HgSbP (No. 160); DFT (LDA) (remark: doubtful: it includes the strain energy of another functional's geometry); formation energy: 0.15 eV/atom
CuGa3P2Se2 (No. 115); r²SCAN + spin-orbit coupling (remark: The undoped crystal's own electrons and holes change the coefficient by 10 μV/K or more up to 10¹⁹ per cm³ at 900 K, and the second set's often at heavier doping and lower temperature too. Those values hang on the gap, and on giving electrons and holes the same relaxation time. r2SCAN usually makes a gap too narrow. HSE06 gives these bands a gap of 1.53 eV); undoped Seebeck coefficient (a, 600 K): -463 μV/K; undoped Seebeck coefficient (a, 900 K): -331 μV/K; undoped Seebeck coefficient (c, 600 K): -656 μV/K; undoped Seebeck coefficient (c, 900 K): -486 μV/K
Ca4GaSb (calcium gallium antimonide) (No. 123); DFT-PBEsol; bulk modulus: 32 GPa
ordered Ge0.5Si1.5C3 (No. 8); DFT (r2SCAN) (remark: without LO-TO splitting); highest zone-center phonon: 1058 cm-1
Ti2O2N (No. 15); DFT (r2SCAN); formation energy: -2.63 eV/atom
V2AlSb3 (vanadium aluminum antimonide) (No. 115), Sb-121 Mossbauer data; DFT (r2SCAN); mean isomer shift against InSb: 0.71 mm/s
Li2PbSe3 (lithium lead selenide) (No. 44); B3LYP; elastic Debye temperature: 177.8 K
interface of In0.5Al0.5As with In0.875Ga0.125P on a (001) InP substrate; HSE06 + spin-orbit coupling; electron barrier from the first layer into the second: -0.212 eV; hole barrier from the first layer into the second: 0.128 eV; theoretical first layer's gap: 1.429 eV; theoretical second layer's gap: 1.345 eV
CoPtPd2 (I-4m2), on the lattice of CoPtNi2; hybrid DFT (HSE06) (remark: doubtful: the run may have ended in a false, metastable or unconverged electronic or spin state); density of states within about 0.2 eV of the Fermi level: 0.653 states/eV per atom; spin polarisation near the Fermi level: -55.06 %
Cs2AgInCl6 double perovskite; r²SCAN+rVV10 shifted to the HSE06 gap; direct absorption at 589 nm: 0.00 per μm; efficiency of an ideal solar cell 0.5 μm thick by direct absorption: 5.0 %
C13H13NOS (No. 4); r²SCAN+rVV10; hole mass (along b): 2.2 m_e; hole mass (at 11° from [101]): 4.2 m_e; hole mass (at 24° from a): 6.9 m_e
Li3BN2 (No. 14); DFT (r2SCAN); static dielectric constant: 9.6
Cd3In2S6 (cadmium indium sulfide) (No. 146); r²SCAN+rVV10; volume: 25.7 Å³/atom
Np3O7F (No. 65); r²SCAN+U; magnetic moment: 0.00 μB/atom
cubic GaAs, Mg-for-Ga substitution paired with a Cu-for-Ga substitution (MgGa–CuGa); hybrid DFT (HSE06) (remark: shallow levels aren't counted); highest stable charge: -1 e; lowest stable charge: -3 e
NaLaTe2 (R-3m); DFT (r2SCAN); lattice constant a: 4.644 Å; lattice constant c: 22.43 Å; density: 4.959 g/cm³; mean distance to the nearest neighbour: 3.254 Å; mean distance from La to its 6 nearest neighbours: 3.239 Å